With r2SCAN, we obtain for NbSiAs (#129) a magnetic moment of 0.00 μ_B/atom.
Calculations on LaRu2As2 (I4/mmm) with r2SCAN+rVV10 yield a magnetic moment of 0.00 μ_B/atom.
Calculations on TbTiGe (P4/nmm) with PBE (remark: 4f moments left out) yield a magnetic moment of 0.07 μ_B/atom.
With r2SCAN, we obtain for ZrNiAl (P-62m) a magnetic moment of 0.00 μ_B/atom.
Calculations on ZrVIr$_{6}$ (#123) with PBE yield a magnetic moment of 0.00 μ_B/atom.
With r2SCAN, we obtain for RuI2F2 (Cmmm) a magnetic moment of 0.00 μ_B/atom.
Calculations on Ti2NbN2 (I4/mmm) with r2SCAN yield a magnetic moment of 0.00 μ_B/atom.
With r2SCAN, we obtain for InGaS$_{3}$ (#2) a magnetic moment of 0.00 μ_B/atom.
Calculations on CaRhPdB$_{2}$ (#22) with r2SCAN yield a magnetic moment of 0.00 μ_B/atom.
Calculations on ZrOS (P213) with rev-vdW-DF2 yield a magnetic moment of 0.00 μ_B/atom.
Calculations on Ag1 F8 W1 (P6₃mc, #186) with r2SCAN+U yield a magnetic moment of 0.00 μ_B/atom.
Calculations on CsCuHfBr6 (P1) with r2SCAN+rVV10 yield a magnetic moment of 0.00 μ_B/atom.
Calculations on W4CoCu (R-3m) with LDA yield a magnetic moment of 0.00 μ_B/atom.
Calculations on half-Heusler VRuSb (F-43m) with r2SCAN+rVV10 yield a magnetic moment of 0.00 μ_B/atom.
Calculations on LiNdO2 (P-4m2) with r2SCAN (remark: 4f moments left out) yield a magnetic moment of 0.00 μ_B/atom.
With r2SCAN, we obtain for ReRhSi (#62) a magnetic moment of 0.00 μ_B/atom.
With r2SCAN, we obtain for LaTc$_{4}$Ge$_{2}$ (#65) a magnetic moment of 0.00 μ_B/atom.
Calculations on NaTe3 (P-3c1) with r2SCAN+rVV10 yield a magnetic moment of 0.00 μ_B/atom.
With PBE, we obtain for KAs (#19) a magnetic moment of 0.00 μ_B/atom.
With vdW-DF-cx, we obtain for Ag$_{3}$TaSe$_{4}$ (#121) a magnetic moment of 0.00 μ_B/atom.
Calculations on (NO2)AgF4 (I4/m) with r2SCAN+rVV10 yield a magnetic moment of 0.00 μ_B/atom.
Calculations on TiMnSb$_{2}$ (#164) with r2SCAN yield a magnetic moment of 1.11 μ_B/atom.
With HSE06, we obtain for Li2CaO2 (P-3m1) a magnetic moment of 0.00 μ_B/atom.
Calculations on BeAl2O4 (Pnma) with r2SCAN yield a magnetic moment of 0.00 μ_B/atom.